Computed values

Q: What does PBE give for MnHgSSe [P3m1] (remark: another spin order may be lower)?
A: The total magnetic moment per formula unit is 4.99 μB.

Q: What does PBEsol give for FeRh₂In [P4/mmm, tetragonal] (remark: other calculations of this phase find no net moment)?
A: The total spin moment per formula unit is 4.21 μB.

Task: estimate the r2SCAN result for Ba(BF₄)₂ [C2/m, monoclinic].
Answer: total spin moment 0.00 μB per formula unit

Q: What does r2SCAN give for Pt₈PTe₇ [P-4m2, tetragonal]?
A: The magnetic moment is 0.00 μB per formula unit.

Task: estimate the r2SCAN result for Tl₂CrO₃ [Cmcm, orthorhombic] (remark: another spin order may be lower).
Answer: magnetic moment per formula unit 2.00 μB

Task: estimate the r2SCAN result for Mo₂Sn₃₀Ge₁₅Si₁₅Sb₂ [P1, triclinic].
Answer: total magnetic moment 0.01 μB/formula unit

Q: What does r2SCAN give for Y3Ni4Ge4 [Immm]?
A: The magnetic moment is 0.00 μB/formula unit.

Task: estimate the revTPSS result for Cr₂AlC MAX phase [P6₃/mmc, hexagonal] (remark: in its own antiferromagnetic order).
Answer: net magnetisation 0.00 μB per formula unit

Q: What does r²SCAN+U give for NaMnCrF6 [P42nm]?
A: The total magnetic moment is 8.00 μB/formula unit.

Task: estimate the LDA result for MnRhP [P-62m, hexagonal] (remark: other calculations of this phase find no net moment).
Answer: magnetic moment 3.08 μB per formula unit

Q: What does PBEsol give for CuSnO₃ [R-3, rhombohedral] (remark: another spin order may be lower)?
A: The magnetic moment is 1.0 μB per formula unit.

Q: What does PBEsol give for PtNi₄In [P-6m2, hexagonal] (remark: another spin order may be lower)?
A: The net moment per formula unit is 0.80 μB.

Q: What does r2SCAN give for Sc₆AsSe₅ [C2/m, monoclinic]?
A: The total spin moment is 0.00 μB/formula unit.

Task: estimate the r²SCAN+rVV10 result for K₂UZr₂Se₆ [C2/m, monoclinic].
Answer: magnetic moment 0.00 μB/formula unit

Q: What does r2SCAN give for Nb8Si [Cmcm]?
A: The net magnetisation is 0.00 μB per formula unit.

Q: What does r²SCAN+rVV10 give for Cs₂WCl₆ [I4/mmm, tetragonal]?
A: The total spin moment per formula unit is 0.00 μB.